| Crystal | Symmetry | Theory | Remark | Result |
|---|---|---|---|---|
| Bi2MnPtO8 | Cmmm | r²SCAN | - | D(EF) with spin-orbit interaction 0.22 per eV per atom |
| MnFe | Cmme | PBEsol | - | net spin moment 1.42 μB per atom |
| VSb3(PO4)6 | P1, No. 1 | r²SCAN+U | - | width of the fully spin-polarized energy window below the VBM 2.17 eV; E_CBM(opposite spin) − E_CBM 0.00 eV |
| La4N2Te2Se | C2/m, No. 12 | r²SCAN + SOC | The undoped crystal's own electrons and holes change the coefficient by 10 μV/K or more up to 10¹⁸ per cm³ at 900 K, and the second set's often at heavier doping and lower temperature too. Those values hang on the gap, and on giving electrons and holes the same relaxation time. r2SCAN usually makes a gap too narrow. HSE06 gives these bands a gap of 1.21 eV | intrinsic electrical conductivity divided by the relaxation time at 600 K 0.0012 ×10¹⁸ per Ω m s; intrinsic electrical conductivity divided by the relaxation time at 900 K 0.037 ×10¹⁸ per Ω m s |